First-principles data

crystal; space group; method; Poisson ratio; density [g/cm³]; hydrostatic bulk modulus [GPa]
Ba8IrAgAu2; P2/m, #10; r2SCAN; 0.33; 5.21; 18.0